Simulation summary

Within r2SCAN meta-GGA, the Cr₃Si/InP (001) contact is found to have an energy per unit interface area of 1.14 J m-2.
Within r2SCAN meta-GGA, YNi₂Ga₃ (Cmcm) is found to have a calculated energy gap of 0.00 eV.
Pd₂Ag₅ (C2/m) was studied in r2SCAN meta-GGA, where its ρλ product along the least favorable axis equals 14.3 ×10⁻¹⁶ Ω m².
Pr₂Re₃B₆ (C2/c) was studied in r2SCAN meta-GGA, where its bare plasma frequency ωpl equals 2.29 eV, its vF,rms equals 2.52 ×10⁵ m/s, its resistivity–mean free path product (ρλ) equals 25.8 ×10⁻¹⁶ Ω m², its minimum plasma frequency equals 1.82 eV, its maximum plasma energy ħω_p equals 2.80 eV and its resistivity scaling figure of merit ρλ for the best axis equals 18.3 ×10⁻¹⁶ Ω m².
Fe₂Si₂O₇ (P2₁/c) was studied in r2SCAN+U, where its energy above the convex hull equals 124 meV per atom and its mass density equals 2.80 g/cm3.
Na₂SeO₄ (Cmcm) was studied in GLLB-SC, where its calculated energy gap equals 6.88 eV.
The point defect V_Si in AlSiP₃ (Pnma) (under the most favorable growth conditions for the defect) was studied in r2SCAN with HSE06 band edges, where its E_form at the VBM (q = +2) equals 1.38 eV and its E_form at the VBM (q = +1) equals 2.00 eV.
Within r2SCAN meta-GGA, Ce₂CuSbS₅ (Ima2) is found to have a per-atom electron population of the occupied Ce(5d) states of 1.7, a per-atom electron population of the occupied Ce(4f) states of 1.2, a Ce 4f-band center vs. VBM (occupied states) of -0.55 eV, a per-atom electron population of the occupied Cu(3d) states of 9.7, a Cu 3d-band center vs. VBM (occupied states) of -2.64 eV and a per-atom electron population of the occupied Sb(5s) states of 1.7.